With r²SCAN, we obtain for Ga2AlP3 (I-4m2) a M_tot per f.u. of 0.00 μB. With r²SCAN, we obtain for Li₁₂AgTi₅Si₆O₂₉ (No. 99) a total magnetic moment of 0.00 μB per formula unit. Calculations on UAsS (No. 139) with GGA-PBEsol yield a total magnetic moment of 2.09 μB per formula unit. Calculations on Ba₂FeSnO₆ (No. 47) with r²SCAN (remark: another spin order may be lower) yield a magnetic moment of 3.99 μB per formula unit. With r²SCAN, we obtain for CaMg2N2 (P-3m1) a net moment per formula unit of 0.00 μB. With r²SCAN, we obtain for Ni₁₆CuSn₃GePTeSe (No. 44) a magnetic moment of 0.00 μB/formula unit. With r2SCAN+rVV10, we obtain for PdCu₂Sb₂ (No. 11) a total magnetic moment of 0.00 μB/formula unit. With GGA-PBEsol, we obtain for CsSr₂LaNi₈P₈ (No. 129) a total magnetic moment of 0.00 μB/formula unit. With r²SCAN, we obtain for Mn₄Rh₃Te₄ (No. 215) a magnetic moment of 17.07 μB/formula unit. With PBEsol+U, we obtain for Na₂AuCoO₄ (No. 6) a magnetic moment per formula unit of 0.00 μB. Calculations on CoAuTe₂ (No. 166) with r²SCAN yield a magnetic moment of 0.05 μB/formula unit. With PBE+D3(BJ), we obtain for GdYBr₆ (No. 5) a net magnetic moment of 7.00 μB per formula unit.